First-principles data

formula & symmetry & theory & computed absorption onset relative to the band gap [eV] & direct absorption edge (α = 10 μm⁻¹) [eV] & linear absorption coefficient (direct transitions, 589 nm) [per μm] & limiting efficiency of a 0.5-micrometre-thick solar cell based on the direct absorption spectrum [%] \\
\hline
AuNb(PO$_4$)$_2$ & C2/m, monoclinic & r²SCAN shifted to the HSE06 gap & 0.14 & 3.36 & 0.00 & 8.6 \\